Computed values

1. In2 S1 Se1 in P1: rev-vdW-DF2 unit cell volume 101.2 Å³, number of formula units Z 1
2. Au1 Sr4 Zn1 in P4/mmm: r2SCAN unit cell volume 229.0 Å³, number of formula units Z 1
3. marcasite-type RuP2 in Pnnm: PET-OMAD-S (machine-learned potential) unit cell volume 85.71 Å³, number of formula units Z 2
4. K2 Mg1 S5 Sc2 in R3m: r2SCAN+rVV10 unit cell volume (hexagonal axes) 1338 Å³, number of atoms in the cell 60, volume per atom 22.30 Å³
5. BaWO4 (barium tungstate) in P3_121: PBE unit cell volume 348.8 Å³, number of atoms in the cell 18
6. delafossite ScCuO2 in R-3m: rigid-ion Morse (force field) unit cell volume (hexagonal axes) 152.7 Å³, number of atoms in the cell 12
7. Fe1 Pd1 in Pm-3m: PET-OMat-S (machine-learned potential) (remark: not the ground state) unit cell volume (Z = 1) 28.27 Å³
8. PbCd2S3 in Pmn21: r2SCAN+rVV10 unit cell volume 313.8 Å³, number of atoms in the cell 12
9. Al1 Co5 in P-62m: r2SCAN unit cell volume (Z = 1) 66.36 Å³
10. Al2 Au5 Y1 in I4/mmm: PET-OMat-S (machine-learned potential) unit cell volume 294.2 Å³, number of atoms in the cell 16, volume per atom 18.39 Å³
11. CuCNH2S2 in P2_12_12_1: r2SCAN unit cell volume (Z = 4) 374.1 Å³, volume per atom 13.36 Å³
12. MgO in Fm-3m: LDA unit cell volume (8 atoms) 73.36 Å³
13. SrPdIn in P-62m: r2SCAN unit cell volume 223.7 Å³, number of atoms in the cell 9, volume per atom 24.86 Å³
14. Sr2Pt6Sn in C2/m: r2SCAN unit cell volume 359.5 Å³, number of formula units Z 2
15. K2O2 (potassium peroxide) in Cmce: B3LYP unit cell volume (16 atoms) 313.9 Å³
16. Be1 Ho5 S4 in I4/m: r2SCAN+rVV10 unit cell volume 412.0 Å³, number of formula units Z 2
17. Pb2 Pd1 in I4/mcm: PBEsol unit cell volume (12 atoms) 274.9 Å³, volume per atom 22.91 Å³
18. wurtzite AlN in P63mc: MEAM (force field) unit cell volume 41.76 Å³, number of atoms in the cell 4, volume per atom 10.44 Å³
19. Al1 Cu3 in I4/mmm: SG4 unit cell volume 96.12 Å³, number of atoms in the cell 8
20. NaBe2(BO3)F2 (sodium beryllium fluoroborate) in R32: r2SCAN+rVV10 unit cell volume (hexagonal axes, Z = 3) 254.1 Å³, volume per atom 9.410 Å³
21. Hf2 S8 Ti1 Zr1 in P2/m: PBE+D3(BJ) unit cell volume 249.3 Å³, number of formula units Z 1, volume per atom 20.78 Å³
22. Cr1 Mo2 N4 Ru1 in P-3m1: TM unit cell volume (Z = 1) 76.14 Å³
23. Al3 Pt2 in P-3m1: MACE-MPA-0 (machine-learned potential) unit cell volume 80.80 Å³, number of atoms in the cell 5
24. MoP (molybdenum phosphide) in P-6m2: optB88-vdW unit cell volume (Z = 1) 29.65 Å³